Calculated properties

orthorhombic TlNpF5 in Immm, No. 71 by r2SCAN+U => unit cell volume 340.9 Å³, number of formula units Z 2
SnSi7C8 in R3m by PET-OMAD-S+D3(BJ) (machine-learned potential) => volume of the conventional unit cell (hexagonal axes) 518.4 Å³, number of formula units Z 3
Zr2V4Co3N3 in C2/c by DFT-r2SCAN => unit cell volume 561.6 Å³, number of formula units Z 4
B2 TaRu by SCAN => unit-cell volume 31.01 Å³, number of formula units Z 1, volume per atom 15.50 Å³